Simulation summary

[r2SCAN with HSE06 band edges] silver indium tungsten oxide (P2/c), point defect In(Ag) (remark: further charges may be stable): ZPL energy for hole capture by the 0 charge state = 2.53 eV, relaxation energy for hole capture in charge state 0 = 0.61 eV, mean phonon energy ħω for hole capture at q = 0 = 52 meV, S (Huang–Rhys, lower bound) for h⁺ capture at q = 0 = 11.8, classical hole capture barrier (q = 0) = 1.49 eV, PL band maximum ħω_max for radiative capture of a VBM hole in charge state 0 = 1.91 eV
[HSE06 hybrid DFT] CaZnV₂O₆ (P1̄): theoretical minimum direct band gap = 2.53 eV
[HSE06+BSE] ordered K₁.₅Na₀.₅O (P4̄m2): lowest direct exciton binding energy = 0.712 eV
[DFT-LDA] In3Al3P2As4 (P3m1), Si substituting for P (next to 4 Al), 1 in 6 (remark: doubtful: it includes the strain energy of another functional's geometry): substitution energy E_sub = 1.98 eV
[MACE-MPA-0 (machine-learned potential)] ordered Ba₀.₅Ca₀.₅RhGe (P4mm), neutral point defect V(Rh), 24-atom supercell, referenced to the pure elements: formation energy = 1.91 eV
[r2SCAN+rVV10] I4/mcm V5Si3(100) on P-3m1 BaMg2Sb2(10-11): d_min (film–substrate) = 2.67 Å, potential step due to the interface dipole = 0.698 eV
[r2SCAN meta-GGA] La3IrIn (P21/m): width of the photon-energy range with hyperbolic dispersion = 0.00 eV, average interband dielectric loss factor ε″ over the 800–2500 nm band = 34
[r2SCAN+U] CuFe3(PO4)4 (Pm): stiffness matrix element C46 = 6.6 GPa
[r2SCAN+rVV10 with HSE06 band edges] tetragonal Rb₂CaH₄(001)/cuprite Cu₂O(110) junction: VBM of the film relative to the substrate = -1.64 eV, CBM of the film relative to the substrate = 0.833 eV
[r2SCAN+rVV10] BaMgRuP (P4/nmm): lightness (L*) = 71, a* = 6, CIELAB b* = 7, CIELAB chroma C* = 9
[Stillinger-Weber (force field)] Hg6S5Se (P31m): stiffness matrix element C44 = 20.97 GPa, Poisson's ratio ν_H in the Hill approximation = 0.341, polycrystalline longitudinal sound velocity = 3.514 km s⁻¹, transverse wave speed c_T in a polycrystalline solid = 1.726 km s⁻¹, Debye temperature from elastic wave velocities = 195.8 K
[SCAN] W2RuCu (P4/mmm): D(E) averaged from about 0.2 eV below to about 0.2 eV above E_F = 0.505 states/eV per atom, mean Fermi velocity ⟨v_F⟩ = 5.318 10⁵ m/s
[HSE06 hybrid DFT] Zn(N3)2 (P21/c), C on N's site, site 4e at 0.41 0.57 0.82: acceptor ionization energy (-/0) = 1.54 eV, trap depth E_c − E_t (-/0) = 3.37 eV
[r2SCAN meta-GGA] Zr₅Te₄ (I4/m): single-axis rms displacement u_rms (Zr, 298 K) = 0.079 Å, single-axis rms displacement u_rms (Te, 298 K) = 0.081 Å
[r2SCAN meta-GGA] Y₂Ni₄RhGe₃ (P4̄m2): abs. cross section per particle volume (small sphere in water, 400–700 nm) = 21 μm²/μm³, abs. cross section per particle volume (small sphere in water, 700–1350 nm) = 6.0 μm²/μm³
[r2SCAN+rVV10] Ba₈Bi₅Br (I4̄): E_hull = 5 meV/atom, cohesion energy = 3.66 eV atom⁻¹, calculated density = 6.27 g/cc, SOC-corrected formation energy = -1.355 eV atom⁻¹
[r2SCAN meta-GGA] Y₅Cu₄In (P4/mmm): ρλ figure of merit along the worst transport axis = 18.7 ×10⁻¹⁶ Ω m²
[r2SCAN shifted to the HSE06 gap] KSb₃O₅ (P2₁/c): n_∞ = 1.98, optical permittivity ε_opt = 3.94, index of refraction at 589 nm = 2.05, Δn(λ → ∞) = 0.091, Δn at 589 nm = 0.105, Abbe number V_d = 20
[rVV10] C8H5IN2O6 (P-1): lowest optical phonon frequency at Γ (imaginary shown as negative) = 19.13 1/cm
[r2SCAN meta-GGA] PtAu₃ (C2/m): elastic shear modulus = 25.1 GPa, Young's modulus = 71.9 GPa, ν = 0.43, calculated density = 19.3 g/cc, bulk modulus of elasticity = 179 GPa, Ranganathan–Ostoja-Starzewski anisotropy index = 2.1
[r2SCAN meta-GGA] Cu₃Ag (P4/nmm): ħω_p (intraband, unscreened) = 8.80 eV, minimum unscreened ħω_p over polarizations = 8.43 eV, plasmonic figure of merit −ε′/ε″ at 633 nm = 1.8, solar absorptivity of the opaque material = 17 %, luminous transmittance of a 10 nm thick film = 41 %, width of the photon-energy range with hyperbolic dispersion = 0.00 eV
[r2SCAN+U] MgNiSi₂O₆ (C2/c), at T = 600 K: κ_ph = 6.2 W/m·K, κ_L (isotopically pure) = 6.3 W/m·K, phonon thermal conductivity κ_ph in grains of size 100 nm = 4.9 W/m·K, phonon thermal diffusivity = 1.7 mm²/s, isochoric volumetric heat capacity = 3.60 MJ/(m³ K), anharmonic linewidth/frequency (heat-capacity-weighted, %) = 2.3
[r2SCAN meta-GGA] SrAl₂Ge₂O₈ (P3̄): dimensionless Fröhlich coupling strength for electrons = 2.62, electron polaron binding energy = 148 meV, electron polaron mass = 0.76 m_0, hole–LO-phonon Fröhlich coupling α_h = 11.9, mean energy of the longitudinal polar phonons = 54 meV
[r2SCAN meta-GGA] ZrTi₄Ni (P4/mmm): average Bader charge of Zr = -0.12 e, average Bader charge of Ni = -1.45 e
[r2SCAN meta-GGA] Sc₃Zr (I4/mmm): D(E) averaged from about 0.4 eV below to about 0.4 eV above E_F = 1.482 states/eV per atom
[r2SCAN+rVV10] C6H11O5N (P1): E_hull = 180 meV/atom, cohesion energy = 4.51 eV atom⁻¹, calculated density = 1.63 g/cc
[r2SCAN+rVV10] hexagonal CuS(0001)/cubic CoSi(100) interface: d_min (film–substrate) = 2.29 Å
[r2SCAN+rVV10 shifted to the HSE06 gap] Cd2Br3Cl (Pm): refractive index n for 589 nm light polarised normal to (001) = 1.98, n_a(589 nm) = 2.01, RI at 589 nm (along b) = 2.02
[HSE06 + SOC] BaSrAuP (F-43m): undoped Seebeck coefficient at 600 K in the density-of-states scattering model = -510 μV K⁻¹, undoped Seebeck coefficient at 900 K in the density-of-states scattering model = -364 μV K⁻¹
[HSE06 hybrid DFT] CsLiCN₂ (P2/c), point defect V(N): trap level E_t − E_v (0/+) = 3.27 eV, donor ionization energy (0/+) = 0.75 eV, acceptor ionization energy (-/0) = 3.76 eV, trap depth E_c − E_t (-/0) = 0.25 eV
[r2SCAN meta-GGA] EuCrTeO₆ (P3̄1c), at T = 600 K: median mean free path of heat carriers = 15 nm, median group velocity v_g of the heat carriers = 2.6 km s⁻¹, median phonon lifetime (heat-carrying modes) = 5.3 ps
[HSE06 hybrid DFT] BaCo3Cu2 (P6/mmm) (remark: without LO-TO splitting): highest optical phonon frequency at Γ = 212 1/cm